Simulation summary

compound, symmetry, case, theory, remark, surface energy [J m⁻²]
VMn2Ge3 (041), "Cmmm, orthorhombic", -, r2SCAN meta-GGA, -, 1.4
Tl8In6Se11 (001), "Cm, monoclinic", -, r²SCAN+rVV10, -, 0.3
Hf2ZrNbN4 (11-20), "R-3m, rhombohedral", 4.7 Å film, r2SCAN meta-GGA, -, 2.8
Ti4SiN3 (10-11), "P63/mmc, hexagonal", -, DFT (PBEsol), -, 2.0
BaZn2P2 (01-11), "P-3m1, trigonal", -, r2SCAN meta-GGA, -, 0.4
Fe14CoGe (111), "Cmmm, orthorhombic", -, r2SCAN meta-GGA, -, 2.4
Mo5N3 (10-11), "P63/mmc, hexagonal", -, r2SCAN meta-GGA, -, 2.7
Y5Si4 (001), "Cmce, orthorhombic", -, r2SCAN meta-GGA, -, 1.1
RhAl2, P-62m, "(10-10) surface, 6.1 Å film", DFT (PBEsol), -, 1.9
Li2MoO4, Fd-3m, (110) surface, DFT (PBEsol), -, 0.5
Ga7Al3, C2/m, "(110) surface, 15.3 Å film", r²SCAN+D4, -, 0.8
InCr2W2O3F9 (10-14), "R32, rhombohedral", -, r²SCAN+U, may be polar, 1.1
HfSn (201), "P213, cubic", -, DFT (PBEsol), -, 1.3
KZn8GaAl10S24 (100), "P1, triclinic", -, r2SCAN meta-GGA, -, 0.6
CuZn2AlSe4, I-42m, (101) surface, r2SCAN meta-GGA, -, 0.5
KScGe2O6 (22-1), "C2/c, monoclinic", -, r2SCAN meta-GGA, -, 0.8